compound	symmetry	theory	remark	result	observed
trigonal CoBi2O6	P-31m	r²SCAN	-	calculated density 8.417 g/cc; unit-cell parameter a 5.454 Å	-
trigonal uranium sesquioxide	P-3m1	r²SCAN+U	-	calculated density 11.16 g/cc	-
BaSrSiO4	P212121	r²SCAN	-	calculated density 5.08 g/cc; cohesion energy 6.13 eV per atom	-
orthorhombic PdHf2O6	Pbcn	r²SCAN	-	calculated density 8.82 g/cc; ΔE vs. competing phases 71 meV/atom; cohesion energy 6.38 eV per atom	-
a-In35.7W2.7O61.6	-	r²SCAN+rVV10	a learned potential made the glass	mass density (ρ) 6.983 g/cc; E-modulus 105.795 GPa; mean number of nearest neighbours around a cation 5.651; bond length (mean) 2.142 Å; formation energy per atom -1.837 eV per atom	-
alpha-gallium(III) oxide	R-3c	r²SCAN	-	calculated density 6.46 g/cc; ΔE vs. competing phases 18 meV/atom; cohesion energy 4.91 eV per atom	density 6.4666 g/cm³ (α, corundum); Ga2O3 (β, monoclinic, C2/m): cohesive energy 4.9031 eV per atom (0 K)
GaCl3	P21/c	optB86b-vdW	-	calculated density 2.68 g/cc; ΔE vs. competing phases -198 meV/atom	GaCl3 (phase not stated): density 2.47 g/cm³ (298 K)
rhombohedral La2YCo9	R-3m	r²SCAN	elastically unstable	calculated density 8.04 g/cc	-